DFT results

Within r2SCAN+rVV10, Cs2MgBe2Se4 in P42/mcm is found to have a unit cell volume (18 atoms) of 463.1 Å³. Within r2SCAN+U+rVV10, FeWO4Br in Imm2 is found to have a cell volume V of 256.3 Å³, a number of atoms in the cell of 14 and a volume per atom of 18.31 Å³. TaRuO4 in I41md was studied in r2SCAN+rVV10, where its cell volume V (Z = 4) equals 267.3 Å³. TaGaAl2 in I4/mmm was studied in DFT-PBEsol, where its conventional cell volume (8 atoms) equals 124.2 Å³. Ba2Mg2SiGe in Pmc21 was studied in DFT-r2SCAN, where its cell volume V equals 337.0 Å³, its number of formula units Z equals 2 and its volume per atom equals 28.08 Å³. Within DFT-HSE06, L12 MnNi3 in Pm-3m is found to have a unit-cell volume of 46.30 Å³ and a number of atoms in the cell of 4. Within r2SCAN+rVV10, CsCr2NS2 in Pmm2 is found to have a cell volume V of 113.6 Å³ and a number of atoms in the cell of 6. FeGa4 in Im-3m was studied in DFT-PBEsol (remark: doubtful), where its unit cell volume equals 166.0 Å³ and its number of atoms in the cell equals 10.